With r²SCAN, we obtain for LaNiIn4 in #51 a Re(ε) at 633 nm of -8.2 and an imaginary part of the relative permittivity at 633 nm of 24.